First-principles data

## ZrMnRu2 in P4/mmm
DFT (r2SCAN) results
volume: 15.4 Å³ per atom

## EuFCl in P4/nmm, +1% uniaxial strain along [001]
DFT (PBEsol) results
largest spin moment on one atom: 6.672 μB
energy relative to the unstrained cell: 0.231 meV/atom
uniaxial stress, positive in tension: 0.540 GPa

## Bi2O2Te in I4/mmm, biaxial ε_∥ = +0.8%, (110) plane
LDA (VWN) results
density of states within about 0.2 eV of the Fermi level: 0.073 states/eV per atom

## Sn2PbSe3 in P-3m1
r²SCAN+rVV10 results
states at the Fermi level per eV per atom of its element (Pb 6s): 0.001
states at the Fermi level per eV per atom of its element (Pb 6p): 0.008
states at the Fermi level per eV per atom of its element (Sn 5s): 0.002
states at the Fermi level per eV per atom of its element (Sn 5p): 0.007
states at the Fermi level per eV per atom of its element (Se 4p): 0.004

## CuGe4 in P3121
optPBE-vdW results
density of states within about 0.4 eV of the Fermi level: 0.413 states/eV per atom

## MgCdSn2P4 in I-4, electrons
r²SCAN+SOC results
Seebeck coefficient at 900 K (doping 1e+18 per cm³): -430 μV/K
Seebeck coefficient at 900 K (doping 1e+19 per cm³): -252 μV/K
Seebeck coefficient at 900 K (doping 1e+20 per cm³): -170 μV/K

## ReCs4O5 in I4
r²SCAN+rVV10 results
effective density of valence states at 300 K: 2.3e+20 per cm³
distance to the next valence band of its spin: 2.56 eV
distance to the valence top of the other spin: 2.34 eV

## PdCoO2 delafossite
hybrid DFT (HSE06) results
density of states within about 0.2 eV of the Fermi level: 0.077 states/eV per atom

## Sr2TiO(PO4)2 in Cc, O vacancy, site 4a at 0.0 0.21 0.0
DD-RSH-CAM results
remark: further charges may be stable
transition level above valence band (+2/+1): 4.15 eV
transition level below conduction band (+2/+1): 2.40 eV

## Nb3Co4Ge2Si2 in Immm
hybrid DFT (HSE06) results
calculated band gap: 0.00 eV

## HfPb3Li2S6 in C2/m
DFT (r2SCAN) results
energy above hull: 60 meV/atom
cohesive energy: 4.12 eV/atom
density: 6.16 g/cm³
formation energy with spin-orbit coupling: -1.079 eV/atom

## NiPSe3 in R-3
r²SCAN+rVV10 results
mean Bader basin volume (Ni): 11.6 Å³
mean Bader basin volume (P): 15.0 Å³
mean Bader basin volume (Se): 26.8 Å³

## C15 Ir2Lu
DFT (r2SCAN) results
wavelength (dip in reflectance): 700 nm
reflectance (dip in reflectance): 60 %

## TiZn2O4 in C2/m
PBEsol+U results
calculated smallest direct gap: 2.813 eV
expt.: TiZn2O4 (cubic inverse spinel, Fd-3m): optical gap 3.56 eV (direct Tauc plot, phase assigned within multiphase powder, diffuse reflectance Tauc plot)

## Cs2NaC6N9 in P63/m, (21-30) surface, ending in 0.5 N (out of 2 N) over C, N (out of CN2), 0.5 N (out of NaN), C, N (out of CN2), Cs, half a plane of N and C and, on the other side, ending in half a plane of N over C, CN (out of CN2), N, NaN0.5 (out of NaN), N, C, CN (out of CN2), Cs, 1.5 N (out of 2 N) and C
DFT (r2SCAN) results
mean surface energy: 0.18 J/m²
filled surface states above valence top: 0.78 eV
mean tensile surface stress averaged over directions: -0.1 N/m

## AlAgP2Se6 in C2
r²SCAN+rVV10 results
mean Bader charge (Ag): 0.38 e
mean Bader charge (Al): 2.20 e
mean Bader charge (P): 0.38 e
mean Bader charge (Se): -0.56 e

## Al3O7P in R3m, (11-20) face, AlO-terminated, with O beneath
DFT (r2SCAN) results
surface energy: 2.35 J/m²

## 1T-HfSe2, ε = +1.6% along [1-100], all other strain components zero
DFT (LDA) results
energy relative to the unstrained cell: 1.858 meV/atom
uniaxial stress, positive in tension: 1.985 GPa

## amorphous Ga0.6Si0.4O1.03N0.44 on top of GaN
r²SCAN with hybrid band edges results
remark: a learned potential made the glass; this method failed a lab check: barrier for electrons
electron barrier: 1.551 eV

## Cr6InLu3O24 in C2
DFT (r2SCAN) results
net magnetic moment: 0.00 μB per atom

## AuPt2 in Fmmm
DFT (r2SCAN) results
calculated band gap: 0.00 eV

## CuAgK2F6 in Fm-3m
r²SCAN+U results
formation energy: -2.22 eV per atom

## RhCo5S8 in F-43m
DFT (r2SCAN) results
calculated band gap: 0.06 eV

## Ag3Au13 in Amm2, Li atom occupying an Ag lattice site (next to 2 Ag and 10 Au), 1-in-6 replacement
DFT (r2SCAN) results
substitution energy: -1.07 eV